DFT results

According to HSE06, a Cu interstitial (Cu_i) in germanium has a trap level Et − Ev (0/+) of 0.77 eV and a trap depth Ec − Et (0/+) of 0.00 eV. As measured, Ge (Fd-3m) has a defect level above the valence band of 0.23 eV (for Cu, interstitial Cu, deep donor, level H3, p-type, DLTS) and a defect level above the valence band of 0.23 eV (single crystal, for Cu, interstitial, deep donor, DLTS). At the r2SCAN level, Nb2V2CN3 [P3m1, no. 156] shows a density of states within about 0.2 eV of the Fermi energy of 0.392 states/eV per atom. According to r2SCAN+rVV10, Cs3TiCl7 [P4/mbm, no. 127] has an occupation n_5p per Cs atom of 6.0, a normalized first moment of the occupied Cs 5p projected density of states about the VBM of -6.28 eV, an occupation n_3d per Ti atom of 2.4, an occupation n_3p per Cl atom of 5.5 and a normalized first moment of the occupied Cl 3p projected density of states about the VBM of -1.68 eV. According to rVV10, ZnSbO2F [P21/m, no. 11] has a min. optical phonon freq. at Γ (imag. as negative) of 75.74 cm^-1. According to r2SCAN+rVV10 with HSE06 band edges, an I vacancy (V_I) in Ac3Si2S8I [C2/c, no. 15] (in the growth that favours it most) has an E_form at the VBM (q = +1) of -1.38 eV, an E_form at the VBM (q = 0) of 2.01 eV and an E_form at the VBM (q = -1) of 4.51 eV. According to PBEsol, IrPdCuAl [F-43m, no. 216] (-1% uniaxial strain along [110]) has a min. optical phonon freq. at Γ (imag. as negative) of 151.8 cm^-1. According to PBEsol, Mg3Zn3S4Te2 [P3m1] has a cell volume per atom of 23.8 Å³ per atom. At the HSE06 level, a substitutional As impurity at the Si site (As_Si) (site 3 of 5) in Ti4Nb4Si5Ge3 [Pm, no. 6] (1 in 10) (remark: doubtful: it includes the strain energy of another functional's geometry) shows a ΔE_sub of 0.12 eV. According to r2SCAN+rVV10, the (10-110) surface plane of Ca4MgTe5 [R-3m, no. 166] (top layer Ca4MgTe5, then Ca4MgTe5) has a vertical relaxation of surface calcium (negative towards the centre of the slab) of -0.08 Å and a vertical relaxation of surface magnesium (negative towards the centre of the slab) of -0.30 Å. According to PBEsol, K2HgTe [Fm-3m, no. 225] has a bulk modulus B of 17 GPa. At the r2SCAN+rVV10 with HSE06 band edges level, Fm-3m NaH(100) covered by R-3m YOF(0001) shows a band offset VBM(film) − VBM(substrate) of -1.84 eV and a band offset CBM(film) − CBM(substrate) of -0.07 eV. At the r2SCAN+rVV10 level, RbLiNpBr6 [P-31c] shows a formation energy per atom of -1.75 eV atom⁻¹. At the r2SCAN level, Sr2LaY [P4mm, no. 99] shows an ε2 at 3 eV excluding the intraband (Drude) term of 4.6 and an ε2 at 5 eV excluding the intraband (Drude) term of 1.9. At the r2SCAN level, the (130) surface plane of CaV4O6 [Cmcm, no. 63] (top layer a half layer of CaO, then O) shows a work function of 2.28 eV. According to r2SCAN+U, CuMg2TeO6 [P1, no. 1] has a principal component of the electric field gradient at the copper site of -21.8 ×10²¹ V/m², an EFG asymmetry (Cu) of 0.11, a Cu quadrupolar coupling magnitude of 116 MHz, a position of the highest-frequency peak in the copper NQR spectrum of 58.1 MHz, a principal component of the electric field gradient at the tellurium site of -7.92 ×10²¹ V/m² and an EFG asymmetry (Te) of 0.15. According to r2SCAN, BaSr4Pd [C2/m] has a barium 5d density of states at the Fermi energy per eV per barium atom of 0.91, a strontium 4d density of states at the Fermi energy per eV per strontium atom of 0.52 and a palladium 4d density of states at the Fermi energy per eV per palladium atom of 0.071.